Simulation summary

Task: estimate the DFT (r2SCAN) result for LaPdAg2In4 [R-3m].
Answer: convex hull distance ΔE_hull 101 meV/atom, atomization energy per atom 3.30 eV/atom, electronic DOS g(EF) 0.43 per eV per atom, γ_bare 8.16 mJ/(mol K²) and mass per unit volume 8.49 g/cc